Simulation summary

Task: estimate the r2SCAN result for PdSn$_3$ on top of BP(001).
Answer: interfacial energy σ 1.00 J m⁻²